First-principles data

Sr2Zn2Bi3 [No. 63] by r²SCAN+rVV10 -> calculated energy gap 0.00 eV
Ti5S4 [No. 87] by r²SCAN -> DOS within ~0.4 eV of EF 0.723 states/eV per atom
Cr3O(PO4)3 [P21/m] by HSE -> calculated band gap in one spin channel 4.45 eV
rhombohedral RbLuSe2(0001)/cubic GaAs(111)A stack, coincidence cell 2 by r²SCAN+rVV10 with HSE06 band edges -> valence band lineup (film measured from the substrate) 1.04 eV, conduction band lineup (film measured from the substrate) 2.39 eV
SrGaAlS4 [P4/nbm], Mg on Ga's site by r²SCAN with HSE06 band edges (remark: further charges may be stable) -> 0–0 transition energy for electron capture starting from charge state 0 2.93 eV, reorganization energy for electron capture by the q = 0 defect 0.73 eV, mean energy of the phonons coupled to electron capture by a center of charge 0 35 meV, lower limit on the Huang–Rhys factor for electron capture by a center of charge 0 21.0, classical activation energy for non-radiative electron capture by a centre of charge 0 1.67 eV, peak photon energy emitted if electron capture by the 0 charge state is radiative 2.20 eV
Ga2Te5 [No. 87] by DFT-LDA -> lowest zone-center optical phonon frequency (negative if imaginary) 61.31 cm⁻¹
Li3DyHo2Te6 [No. 12] by r²SCAN+rVV10 (remark: 4f levels left out) -> energy above the ground-state hull 0.0 meV per atom, theoretical density 6.30 g/cm³, formation energy with SOC -1.506 eV per atom
CsRbSbF5 [No. 38] by r²SCAN (remark: doubtful) -> direction-averaged hole mass mh (harmonic mean) 7.867 mₑ
Ta3Ni [No. 65], at 8 GPa by MGGAC -> DOS within ~0.2 eV of EF 0.933 states/eV per atom, average electron speed at the Fermi level 3.852 10⁵ m/s
C5H6OS [No. 19] by r²SCAN+rVV10 -> magnitude of e²qQ/h at the S site 27.6 MHz, highest S NQR frequency 14.4 MHz
CoB2O4 [No. 15] by r²SCAN+U -> one-dimensional r.m.s. amplitude of vibration of cobalt atoms at 298 K 0.067 Å, one-dimensional r.m.s. amplitude of vibration of boron atoms at 298 K 0.061 Å, one-dimensional r.m.s. amplitude of vibration of oxygen atoms at 298 K 0.062 Å
Ba2N2Se [No. 15] by r²SCAN+rVV10 -> G 24.8 GPa, elastic modulus (E) 62.9 GPa, Poisson's ratio 0.27, theoretical density 4.98 g/cm³, B 44.4 GPa, universal elastic anisotropy (AU) 1.7
K3Th2NpN6 [No. 12] by r²SCAN -> Vzz at the Th nucleus 66.5 ×10²¹ V/m², electric field gradient asymmetry η at the thorium nucleus 0.02, magnitude of e²qQ/h at the Th site 5001 MHz, highest Th NQR frequency 1500 MHz, Vzz at the Np nucleus 66.9 ×10²¹ V/m², electric field gradient asymmetry η at the neptunium nucleus 0.01
BaSr(SeO3)2 [No. 148], positive charge carriers (holes) by r²SCAN+SOC -> Seebeck coefficient at room temperature and a carrier concentration of 1e+18 cm⁻³ 639 uV/K, Seebeck coefficient at room temperature and a carrier concentration of 1e+19 cm⁻³ 441 uV/K, Seebeck coefficient at room temperature and a carrier concentration of 1e+20 cm⁻³ 246 uV/K, Seebeck coefficient at room temperature and a carrier concentration of 1e+21 cm⁻³ 83 uV/K
In2Te [No. 166], at 4 GPa by HISS+SOC -> atomic volume 27.6 Å3/atom
Ga5AlSn [No. 123] by r²SCAN -> N(EF) with SOC 0.38 per eV per atom